{"formula": "NbTiN2", "sg": "P4/mmm, no. 123", "xc": "r²SCAN, for its lowest face", "E_surf [J/m^2]": 1.30, "workfunction ϕ [eV]": 2.91}
{"formula": "Ti5GeC2N2", "sg": "R-3m, no. 166", "xc": "r²SCAN, for its lowest face", "E_surf [J/m^2]": 1.50, "workfunction ϕ [eV]": 3.54}